DFT results

formula, space group, functional, result
GeNbO3F, #14, r²SCAN+rVV10, unit-cell volume 327.6 Å³; number of formula units Z 4
Sr23CePoTe7O48, #2, r²SCANh, volume of the unit cell 1194 Å³; number of formula units Z 1
monoclinic ZnWO4, -, DFT-LDA, cell volume (12 atoms) 126.9 Å³
Ti6W3NiPd2, Immm, r2SCAN meta-GGA, volume of the unit cell 363.9 Å³; number of formula units Z 2
Sc5Sn3, P63/mcm, BEEF-vdW, cell volume 378.2 Å³; number of atoms in the cell 16
CoFe2 intermetallic, #65, DFT-LDA, volume of the unit cell 127.3 Å³; number of formula units Z 4
brannerite-type ZnV2O6, -, r2SCAN meta-GGA, volume of the unit cell 200.5 Å³; number of formula units Z 2
Ag2BiSbS2Cl4, #38, rev-vdW-DF2, cell volume (Z = 2) 472.4 Å³
zinc gallium chromium sulfide (ZnGaCr4S8), #216, r2SCAN meta-GGA, unit cell volume (Z = 4) 1006 Å³
ZrSiN2O, Cc, MACE-MPA-0 (machine-learned potential), conventional cell volume 312.5 Å³; number of atoms in the cell 20
WIr2Co intermetallic, #38, r2SCAN meta-GGA, unit cell volume (Z = 4) 219.3 Å³; volume per atom 13.71 Å³
TlAlNP, #160, DFT (PBEsol), "volume of the conventional unit cell (hexagonal axes, 12 atoms) 205.7 Å³"
Ca4Bi2Al8Te13, I-4, r²SCAN+rVV10, cell volume V 1832 Å³; number of formula units Z 2
Cd4STe3, #156, r2SCAN meta-GGA, conventional cell volume 262.1 Å³; number of formula units Z 1
potassium thallium osmium oxide (KTl2OsO6), #12, rev-vdW-DF2, unit cell volume (Z = 2) 374.0 Å³
La8P4SeS2, #12, HSEsol, unit cell volume 834.4 Å³; number of formula units Z 2
ordered SnS0.4Se0.6, #166, DFT-LDA, unit-cell volume (hexagonal axes) 738.5 Å³; number of atoms in the cell 30; volume per atom 24.62 Å³
thallium calcium fluoride (Tl2CaF4), #139, r2SCAN meta-GGA, unit cell volume 269.5 Å³; number of atoms in the cell 14
silver copper palladium chloride (AgCu2PdCl8), #10, r²SCAN+rVV10, unit-cell volume (Z = 1) 269.8 Å³; volume per atom 22.48 Å³
Sb2S3, #166, PET-OMAD-S+D3(BJ) (machine-learned potential), "conventional cell volume (hexagonal axes, Z = 3) 334.8 Å³; volume per atom 22.32 Å³"
indium scandium nitride (In2ScN3), #164, r2SCAN meta-GGA, conventional cell volume (6 atoms) 73.64 Å³; volume per atom 12.27 Å³
AlB2-type PuB2, #191, DFT (PBE), volume of the conventional unit cell 34.08 Å³; number of formula units Z 1
YCoRh2Ga4 intermetallic, #166, r2SCAN meta-GGA, unit cell volume (hexagonal axes) 380.9 Å³; number of atoms in the cell 24
Nb2AsP, #44, PET-OMAD-S (machine-learned potential), cell volume 131.1 Å³; number of formula units Z 2; volume per atom 16.39 Å³
CaCuSb, P63/mmc, HISS, conventional cell volume (Z = 2) 141.9 Å³
CsCl-type MgAu, -, DFT (PBE), cell volume (Z = 1) 36.17 Å³
IrCo2Al4 intermetallic, #166, r2SCAN meta-GGA, cell volume (hexagonal axes) 280.7 Å³; number of formula units Z 3
potassium indium sulfide (KInS2), #15, MS2, unit cell volume (Z = 16) 1814 Å³; volume per atom 28.34 Å³
ScRhNiCd intermetallic, #216, PET-OMat-S (machine-learned potential), unit-cell volume (Z = 4) 257.6 Å³; volume per atom 16.10 Å³
SrB6, Pm-3m, HSEsol, cell volume V (7 atoms) 72.31 Å³
CaPdMg6, P4/mmm, PET-OMAD-S (machine-learned potential), cell volume 199.2 Å³; number of formula units Z 1
Ta2Se8I, #97, PET-OMat-S (machine-learned potential), cell volume V 1250 Å³; number of atoms in the cell 44